| Compound | Space group | Functional | Result |
|---|---|---|---|
| AgIn₂ | #12 | DFT-PBEsol | volume of the conventional unit cell 129.7 Å³; number of atoms in the cell 6 |
| NaLaHf₂O₆ | #121 | PET-OMat-S (machine-learned potential) | volume of the conventional unit cell 269.4 Å³; number of formula units Z 2 |
| TaHfW2 | Fm-3m | DFT-PBEsol | volume of the conventional unit cell (16 atoms) 273.7 Å³ |
| Na3LiH4 | Pm-3m | PBEsol+D3(BJ) | volume of the conventional unit cell 93.07 Å³; number of formula units Z 1 |
| Rb₂Gd₃AsS₄ | #160 | DFT-PBE | volume of the conventional unit cell (hexagonal axes, Z = 3) 841.2 Å³; volume per atom 28.04 Å³ |
| Sr₂Ca₂InBi | #25 | DFT (r2SCAN) | volume of the conventional unit cell 224.8 Å³; number of formula units Z 1; volume per atom 37.47 Å³ |
| Be₄NiO₅ | #36 | r2SCAN+U | volume of the conventional unit cell 1179 Å³; number of formula units Z 16 |
| half-Heusler YbPdBi | - | SevenNet-l3i5 (machine-learned potential) | volume of the conventional unit cell 310.9 Å³; number of formula units Z 4 |
| Pd₂CuAl₄ | #123 | PET-MAD-S 1.6 (machine-learned potential) | volume of the conventional unit cell (7 atoms) 105.9 Å³ |
| ScInO₃ | #194 | MACE-MPA-0 (machine-learned potential) | volume of the conventional unit cell 133.9 Å³; number of atoms in the cell 10 |
| RbMnF3 | P63/mmc | r2SCAN+U | volume of the conventional unit cell (30 atoms) 477.3 Å³ |
| Rh2MoWO10 | Pmm2 | MACE-MPA-0 (machine-learned potential) | volume of the conventional unit cell 167.9 Å³; number of formula units Z 1; volume per atom 11.99 Å³ |
| TiV3O8 | Cmmm | DFT-PBEsol | volume of the conventional unit cell 235.3 Å³; number of atoms in the cell 24 |
| RbKZn₂F₆ | #225 | SevenNet-l3i5 (machine-learned potential) | volume of the conventional unit cell 574.6 Å³; number of formula units Z 4 |
| K₂Zn₂PAs | #187 | DFT-PBEsol | volume of the conventional unit cell 148.8 Å³; number of formula units Z 1 |
| Co2Cu2In3Al3 | Pm | DFT-PBE | volume of the conventional unit cell 165.1 Å³; number of formula units Z 1 |
| TaNbSi₃C₅ | #156 | DFT (r2SCAN) | volume of the conventional unit cell 119.3 Å³; number of formula units Z 1 |
| LuIr2Si | I41/amd | DFT (r2SCAN) | volume of the conventional unit cell (Z = 8) 555.8 Å³ |
| Ca2ZrPt7P3 | I-4m2 | DFT (r2SCAN) | volume of the conventional unit cell (Z = 2) 448.7 Å³ |
| 1T-HfSe₂ | - | HSE06+D3 | volume of the conventional unit cell 76.60 Å³; number of atoms in the cell 3; volume per atom 25.53 Å³ |
| NaReSiO₆ | #149 | DFT (r2SCAN) | volume of the conventional unit cell (Z = 1) 105.4 Å³ |
| In₄GaN₄Sb | #160 | rev-vdW-DF2 | volume of the conventional unit cell (hexagonal axes, 30 atoms) 534.7 Å³ |
| YAl₂Ge₂ | #164 | DFT (r2SCAN) | volume of the conventional unit cell (5 atoms) 103.5 Å³; volume per atom 20.69 Å³ |
| InGaAl4Sb6 | Cm | PET-OMAD-S (machine-learned potential) | volume of the conventional unit cell 716.7 Å³; number of formula units Z 2 |
| CaSeO₄ | #62 | DFT (r2SCAN) | volume of the conventional unit cell 370.6 Å³; number of atoms in the cell 24; volume per atom 15.44 Å³ |
| bct Sn | I4/mmm | DFT-PBEsol | volume of the conventional unit cell 52.88 Å³; number of atoms in the cell 2 |
| CuScTeSe | #11 | hybrid DFT (HSE06) | volume of the conventional unit cell 198.6 Å³; number of atoms in the cell 8; volume per atom 24.82 Å³ |
| Sr₂NiO₃F | #129 | r2SCAN+rVV10 | volume of the conventional unit cell 183.7 Å³; number of atoms in the cell 14 |
| Ni6Pd9In | P4/mmm | DFT (r2SCAN) | volume of the conventional unit cell 218.9 Å³; number of formula units Z 1 |
| GaAlPSb | #160 | MACE-MPA-0 (machine-learned potential) | volume of the conventional unit cell (hexagonal axes) 302.4 Å³; number of formula units Z 3 |
| Zr3Ru4Ga | P4/mmm | DFT (r2SCAN) | volume of the conventional unit cell (Z = 1) 131.1 Å³; volume per atom 16.39 Å³ |
| MgZnTe₂ | #166 | PET-OMAD-S (machine-learned potential) | volume of the conventional unit cell (hexagonal axes, 12 atoms) 291.5 Å³ |